| compound | space group | method | result |
|---|---|---|---|
| CoN2F2 | P-3m1 | r²SCAN+rVV10 | mean spins with what they induce (Co) 3 μB |
| Ca6MoO8 | I4/mmm, no. 139 | r²SCAN+U | mean spins with what they induce (Mo) 2 μB |
| Na3SrEu2Sb2As | Amm2, no. 38 | r²SCAN+U | mean spins with what they induce (Eu) 6.98 μB |
| Na3Cu(NO3)(P2O7)·3H2O | P21/m, no. 11 | r²SCAN+U | mean spins with what they induce (Cu) 1 μB |